compound	space group	case	theory	result
Co2Ti3O8	R-3m	-	r2SCAN+U	volume 11 Å³/atom
Pd2In3	P-3m1, #164	ε_biax = -2.4% in the (0001) plane, all other strains zero	HSE06	lowest optical phonon at the zone centre (negative if imaginary) 96.29 cm⁻¹